First-principles data

AMSET without the carriers' screening of phonons (r2SCAN's bands fitted to HSE06's, with spin-orbit coupling) predicts that stannite InZn$_{2}$CuS$_{4}$ has a μ$_{p}$ at 600 K from AMSET of 12 cm2/V·s, a maximum p-type power factor at 600 K from AMSET of 17.6 μW/(cm K²), an AMSET thermopower at 600 K for 10¹⁹ cm⁻³ hole doping of 484 μV/K, a figure of merit zT at 600 K and optimal hole doping, using an assumed value of κ$_{l}$ of 0.65, a μ$_{h}$ (AMSET, 600 K, second-best axis) of 12 cm2/V·s and a 1/τ$_{POP}$ (holes, pure crystal, 600 K) of 155.2 per ps. AMSET without the carriers' screening of phonons (r2SCAN's bands fitted to HSE06's, with spin-orbit coupling) gives CuSbTeSe (No. 62) (temperature: 600, bands: hse06, carriers: holes, doping: 19) a μ$_{p}$ at 600 K from AMSET of 16 cm2/V·s, a μ$_{h}$ (AMSET, 600 K, second-best axis) of 15 cm2/V·s, a fraction of hole scattering due to polar phonons in the pure crystal at 600 K of 95 %, a 1/τ$_{POP}$ (holes, pure crystal, 600 K) of 96.7 per ps, a hole drift mobility μ computed using AMSET at a carrier density of 10¹⁹ cm⁻³ and 600 K of 15 cm2/V·s and an AMSET-predicted p-type electrical conductivity at a carrier density of 10¹⁹ cm⁻³ and T = 600 K of 24 S/cm. AMSET without the carriers' screening of phonons (r2SCAN's bands fitted to HSE06's, with spin-orbit coupling) predicts that Cu2ZnSiTeS3 (Cm) has a μ$_{p}$ at 600 K from AMSET of 15 cm2/V·s, a maximum p-type power factor at 600 K from AMSET of 19.6 μW/(cm K²), an AMSET thermopower at 600 K for 10¹⁹ cm⁻³ hole doping of 494 μV/K, a figure of merit zT at 600 K and optimal hole doping, using an assumed value of κ$_{l}$ of 0.81, a μ$_{h}$ (AMSET, 600 K, second-best axis) of 7 cm2/V·s and a 1/τ$_{POP}$ (holes, pure crystal, 600 K) of 130.1 per ps. AMSET without the carriers' screening of phonons (r2SCAN's bands fitted to HSE06's, with spin-orbit coupling) predicts that wurtzstannite copper zinc silicon selenide has a μ$_{p}$ at 600 K from AMSET of 23 cm2/V·s, a maximum p-type power factor at 600 K from AMSET of 9.3 μW/(cm K²), an AMSET thermopower at 600 K for 10¹⁹ cm⁻³ hole doping of 366 μV/K, a figure of merit zT at 600 K and optimal hole doping, using an assumed value of κ$_{l}$ of 0.36, a μ$_{h}$ (AMSET, 600 K, second-best axis) of 13 cm2/V·s and a 1/τ$_{POP}$ (holes, pure crystal, 600 K) of 96.8 per ps.